Calculated properties

According to DFT-r2SCAN, C1 Hf3 Sn1 (space group Cmcm, No. 63) has a phonon-limited resistivity at 300 K of 28 μΩ cm.
According to PBEsol+SOC, HfTa2C3 (space group Immm) has a phonon-limited resistivity at 300 K of 16 μΩ cm.
When unstrained Pd (Fm-3m) is measured, the resistivity is 10.7 μΩ cm (99.9% purity). At the DFT-PBEsol level, Pd (space group Fm-3m) (+1.5% biaxial strain in the (111) plane) shows a phonon-limited resistivity at 300 K of 8 μΩ cm.
At the DFT-r2SCAN level, Hf1 N4 Nb1 Zr2 (space group P3m1, No. 156) shows a phonon-limited resistivity at 300 K of 50 μΩ cm.
According to DFT-r2SCAN, SrCu2Si2 (space group I4/mmm) has a phonon-limited resistivity at 300 K of 10 μΩ cm.
At the DFT-r2SCAN level, Al2 Co1 Y1 (space group Cmcm, No. 63) shows a phonon-limited resistivity at 300 K of 36 μΩ cm.
At the DFT-PBEsol level, La2AgGa3 (space group Cm) shows a phonon-limited resistivity at 300 K of 64 μΩ cm.
According to DFT-PBEsol, HfZrTiN3 (space group P3m1) has a phonon-limited resistivity at 300 K of 17 μΩ cm.